Simulation summary

Compound, Space group, Case, Method, Remark, Result
MgPd2Sc3, "P4/mmm, #123", -, r²SCAN, -, real part of the dielectric constant at a wavelength of 633 nm -5.5; imaginary part of the relative permittivity at 633 nm 11
Bi5La3Mg, "P63/mcm, #193", (10-10) slab, r²SCAN+rVV10, -, specific surface energy 0.64 J m⁻²
O2S2SnSr2, "C2/m, #12", -, r²SCAN, -, avg. on-site spring constant k of Sr 108 N/m; avg. on-site spring constant k of Sn 286 N/m; avg. on-site spring constant k of O 178 N/m; avg. on-site spring constant k of S 84 N/m
Na2S4SbTm, "P2/m, #10", -, HSE06, 4f levels left out, computed minimum direct energy gap 2.28 eV; computed energy gap including spin-orbit interaction 2.07 eV; computed smallest direct gap including spin–orbit coupling (SOC) 2.23 eV
Bi4CaO9, "P2/c, #13", (111) slab, r²SCAN, -, specific surface energy 0.50 J m⁻²
GeHgSe, "P3m1, #156", -, r²SCAN+rVV10, -, distance to the convex hull 97 meV atom⁻¹; E_coh 2.57 eV atom⁻¹; crystal density 7.14 g/cc; heat of formation with spin-orbit effects included -0.048 eV atom⁻¹
ilmenite-type BiNaO3, -, -, "AMSET without the carriers' screening of phonons (r²SCAN's bands fitted to HSE06's, with spin-orbit coupling)", -, "Fröhlich scattering fraction for electrons in the impurity-free crystal at 900 K 98 %; AMSET n-type PF_best/PF_worst at 900 K and the optimal doping for the best axis 1.6; peak n-type thermoelectric power factor S²σ at 900 K along the most favorable axis, from AMSET 2.9 μW/(cm K²); electron conductivity σn at 900 K (10¹⁹ electrons/cm³, AMSET) 14 S/cm; μe (n = 10¹⁹ cm⁻³, 900 K, AMSET) 9 cm² V⁻¹ s⁻¹"
AlBiHf2Pd2, "I-42d, #122", p-type conduction, r²SCAN + spin-orbit coupling, "The undoped crystal's own electrons and holes change the coefficient by 10 μV/K or more up to 10¹⁹ per cm³ at 600 K and up to 10²⁰ at 900 K, and the second set's often at heavier doping and lower temperature too. Those values, of which some even have their sign reversed, hang on the gap, and on giving electrons and holes the same relaxation time. HSE06 gives these bands a gap of 0.56 eV", highest power factor normalised by the relaxation time at 300 K 18 ×10¹⁰ W/(m K² s); highest power factor normalised by the relaxation time at 600 K 40 ×10¹⁰ W/(m K² s); highest power factor normalised by the relaxation time at 900 K 52 ×10¹⁰ W/(m K² s)